Co5Al4Pb (#123) by r²SCAN (remark: doubtful) -> unit-cell volume 125.9 Å³, number of formula units Z 1
La6ZnGa3 (#11) by r²SCAN -> unit cell volume (20 atoms) 566.8 Å³, volume per atom 28.34 Å³
Cs2LiMnI6 (#164) by PET-OMat-S (machine-learned potential) -> unit cell volume (Z = 1) 415.2 Å³
SnSSe (#160) by optB88-vdW -> cell volume V (hexagonal axes) 220.1 Å³, number of formula units Z 3, volume per atom 24.46 Å³
Al4SnC2Se (#187) by LDA -> unit cell volume (8 atoms) 110.2 Å³
NaAgF4 (I4/mcm) by r²SCAN+rVV10 -> cell volume V (24 atoms) 308.2 Å³
anti-NiAs-type RhB by r²SCAN -> unit cell volume 40.44 Å³, number of atoms in the cell 4
Li2TlCl3 (#71) by GGA-PBEsol -> cell volume V (12 atoms) 260.3 Å³
InGa5AsBi5 (#156) by GGA-PBEsol -> volume of the conventional unit cell 373.1 Å³, number of atoms in the cell 12, volume per atom 31.09 Å³
Co4SnSi7 (P-43m) by LDA -> unit cell volume 157.0 Å³, number of atoms in the cell 12
BaRhAsO6 (#163) by r²SCAN -> unit cell volume (18 atoms) 257.3 Å³
Ge4SnSiN8 (#6) by GGA-PBEsol -> unit-cell volume 177.1 Å³, number of formula units Z 1
ScBi3Ru2O9 (#12) by HSE -> unit-cell volume (30 atoms) 392.3 Å³, volume per atom 13.08 Å³
TaMoSe4 (P-6m2) by vdW-DF-cx -> conventional cell volume 124.1 Å³, number of formula units Z 1, volume per atom 20.69 Å³
Mn3InSb5 (#191) by r²SCAN -> unit cell volume 220.2 Å³, number of formula units Z 1, volume per atom 24.47 Å³
alpha-Ta2C (#164) by optB88-vdW -> cell volume V 41.67 Å³, number of atoms in the cell 3, volume per atom 13.89 Å³
Zr3Cr2Cu (#65) by PET-OMat-S (machine-learned potential) -> conventional cell volume 208.8 Å³, number of atoms in the cell 12
ordered Hf0.75Zr0.25N (#166) by r²SCAN -> unit cell volume (hexagonal axes, 24 atoms) 281.0 Å³
AgAuO2 (#14) by r²SCAN -> volume of the unit cell 115.7 Å³, number of atoms in the cell 8
TaTe3Se (#40) by optB88-vdW -> unit cell volume 579.8 Å³, number of atoms in the cell 20, volume per atom 28.99 Å³
Li3Zn3Ti6O16 (#4) by HSE -> cell volume V 589.1 Å³, number of atoms in the cell 56, volume per atom 10.52 Å³
HfZr2TiO8 (P-4m2) by PBEsol+U -> unit cell volume (12 atoms) 129.2 Å³
BC2N (#17) by GGA-PBE -> volume of the unit cell 47.43 Å³, number of formula units Z 2, volume per atom 5.929 Å³
Cs2IrCl3I3 (#160) by GGA-PBEsol -> cell volume V (hexagonal axes) 946.6 Å³, number of formula units Z 3, volume per atom 35.06 Å³
Y2Cu3Zn (#166) by N12 -> volume of the conventional unit cell (hexagonal axes) 312.3 Å³, number of formula units Z 3
Sr5O2(AsO4)2 (#4) by HSE -> unit cell volume 565.1 Å³, number of formula units Z 2, volume per atom 16.62 Å³
Ta2CN (#164) by GGA-PBEsol -> unit cell volume 128.6 Å³, number of atoms in the cell 12, volume per atom 10.71 Å³
Sc3In2GaN6 (#156) by r²SCAN+D3(BJ) -> conventional cell volume (12 atoms) 169.3 Å³
Fe3Co4Cu (#123) by GGA-PBEsol -> conventional cell volume (Z = 1) 87.02 Å³, volume per atom 10.88 Å³
Co4NiPt4Cu (Cm) by EAM (force field) -> volume of the unit cell (20 atoms) 247.8 Å³
SiZr2TiO8 (#35) by HSE -> unit cell volume 258.9 Å³, number of formula units Z 2, volume per atom 10.79 Å³
YCo2Rh2B4 (#105) by r²SCAN -> volume of the conventional unit cell (18 atoms) 193.5 Å³, volume per atom 10.75 Å³